rutile SnO2 in P42/mnm, vacancy of O next to interstitial H
functional: DFT-HSE06
remark: the atom fills the vacancy; shallow levels aren't counted
lowest stable charge state: 1 e

monoclinic ZrO2 in P21/c, interstitial F
functional: DFT-HSE06
remark: F_i can rearrange into a lower defect; shallow levels aren't counted
lowest stable charge state: -1 e

α-Al2O3 in R-3c, F on O's site next to a vacancy of O
functional: DFT-HSE06
remark: F_O–v_O(-2) has rearranged away from the named sites; shallow levels aren't counted
lowest stable charge state: -2 e

ZB indium phosphide, defect pair of a Mg substitutional on In and a Cd substitutional on In
functional: DFT-HSE06
remark: shallow levels aren't counted
lowest stable charge state: -2 e

zinc-blende SiGe in F-43m, As on Si's site next to P on Si's site, an ordered alloy
functional: DFT-HSE06
remark: As_Si–P_Si(+1) can rearrange into a lower defect; As_Si–P_Si can rearrange into a lower defect; shallow levels aren't counted
lowest stable charge state: 1 e

ordered Hf<sub>0.5</sub>Zr<sub>0.5</sub>O<sub>2</sub> in Pc, defect pair of an Y substitutional on Hf and a Ta substitutional on Hf, atomically ordered alloy
functional: DFT-HSE06
remark: some electrons of Ta_Hf–Y_Hf(-5) may be the host's own; Ta_Hf–Y_Hf(-5) may not be converged; shallow levels aren't counted
lowest stable charge state: -5 e